Calculated properties

tetragonal ScLa [P4/mmm] by r²SCAN => energy above the ground-state hull 70 meV per atom, E_coh 3.91 eV atom⁻¹, N(E_F) 1.11 per eV per atom, γ_bare 5.24 mJ/(mol K²), volumetric mass density 4.95 g/cm3
trigonal MnSeF [P3m1] by r2SCAN+rVV10 => energy above the ground-state hull 226 meV per atom, E_coh 3.92 eV atom⁻¹, N(E_F) 0.37 per eV per atom, γ_bare 2.58 mJ/(mol K²), volumetric mass density 4.85 g/cm3
tetragonal Cu2LaSbAs [P4/nmm] by r²SCAN => energy above the ground-state hull 60 meV per atom, E_coh 4.11 eV atom⁻¹, N(E_F) 0.20 per eV per atom, γ_bare 2.35 mJ/(mol K²), volumetric mass density 7.58 g/cm3, DFT+SOC formation energy -0.686 eV atom⁻¹
Rh4Al21 [Cmce] by r²SCAN => energy above the ground-state hull 5 meV per atom, E_coh 4.34 eV atom⁻¹, N(E_F) 0.22 per eV per atom, γ_bare 12.8 mJ/(mol K²), volumetric mass density 3.95 g/cm3
orthorhombic In3PtMg6 [Pnnm] by r²SCAN => energy above the ground-state hull 60 meV per atom, E_coh 2.59 eV atom⁻¹, N(E_F) 0.33 per eV per atom, γ_bare 7.8 mJ/(mol K²), volumetric mass density 5.17 g/cm3, DFT+SOC formation energy -0.267 eV atom⁻¹
tetragonal Ni15Fe4Hf [P4/mmm] by r²SCAN => energy above the ground-state hull 25 meV per atom, E_coh 4.92 eV atom⁻¹, N(E_F) 0.57 per eV per atom, γ_bare 26.6 mJ/(mol K²), volumetric mass density 9.49 g/cm3, DFT+SOC formation energy -0.179 eV atom⁻¹
tetragonal Al3Fe4Ti [P4/mmm] by r²SCAN => energy above the ground-state hull 93 meV per atom, E_coh 4.46 eV atom⁻¹, N(E_F) 0.43 per eV per atom, γ_bare 8.08 mJ/(mol K²), volumetric mass density 5.94 g/cm3
monoclinic Rb3Fr2F6 [C2/m] by r²SCAN => energy above the ground-state hull 72 meV per atom, N(E_F) 0.76 per eV per atom, γ_bare 19.7 mJ/(mol K²), volumetric mass density 4.55 g/cm3, DFT+SOC formation energy -2.552 eV atom⁻¹
monoclinic InPt2RhBa8 [P2/m] by r²SCAN => energy above the ground-state hull 64 meV per atom, E_coh 3.43 eV atom⁻¹, N(E_F) 0.62 per eV per atom, γ_bare 17.5 mJ/(mol K²), volumetric mass density 5.08 g/cm3, DFT+SOC formation energy -0.445 eV atom⁻¹
rhombohedral Mo6AgSe8 [R-3] by r²SCAN => energy above the ground-state hull 41 meV per atom, E_coh 4.35 eV atom⁻¹, N(E_F) 0.68 per eV per atom, γ_bare 24.0 mJ/(mol K²), volumetric mass density 6.93 g/cm3
hexagonal Ga2RhMg6 [P-62m] by r²SCAN => energy above the ground-state hull 34 meV per atom, E_coh 2.64 eV atom⁻¹, N(E_F) 0.26 per eV per atom, γ_bare 5.49 mJ/(mol K²), volumetric mass density 3.82 g/cm3
tetragonal Pt4Pd5Mg4 [I4/m] by r²SCAN => energy above the ground-state hull 43 meV per atom, E_coh 4.42 eV atom⁻¹, N(E_F) 0.52 per eV per atom, γ_bare 16.0 mJ/(mol K²), volumetric mass density 11.75 g/cm3, DFT+SOC formation energy -0.555 eV atom⁻¹